First-principles data

When GeHf₃O₈ in Immm, No. 71 is calculated with PBEsol, the unit cell volume (Z = 2) is 281.3 Å³ and the volume per atom is 11.72 Å³.